Simulation summary

CoHfPd in I4mm by DFT (r2SCAN) -> elastic modulus C12 136.3 GPa, elastic modulus C13 118.2 GPa, elastic modulus C33 254.1 GPa, elastic modulus C44 63.47 GPa, largest atomic spin magnetic moment 1.607 Bohr magnetons, Poisson's ratio from the Hill-averaged bulk and shear moduli 0.324
TiFeCoGe in F-43m, on the lattice of CrFeCoGe by DFT (r2SCAN) -> elastic modulus C12 228.8 GPa, elastic modulus C44 148.0 GPa, largest atomic spin magnetic moment 0.792 Bohr magnetons, Poisson's ratio from the Hill-averaged bulk and shear moduli 0.334, longitudinal wave speed c_L in a polycrystal 6.812 km s⁻¹, polycrystalline shear wave velocity 3.402 km s⁻¹
MnIrCoGe in F-43m by DFT-LDA -> elastic modulus C12 224.9 GPa, elastic modulus C44 108.8 GPa, largest atomic spin magnetic moment 3.179 Bohr magnetons, Poisson's ratio from the Hill-averaged bulk and shear moduli 0.365, longitudinal wave speed c_L in a polycrystal 5.307 km s⁻¹, polycrystalline shear wave velocity 2.447 km s⁻¹